{"formula": "Sn₄NbTa", "sg": "I422", "xc": "PBEsol", "cell volume [Å³]": 261.9, "number of formula units Z": 2, "volume per atom [Å³]": 21.83}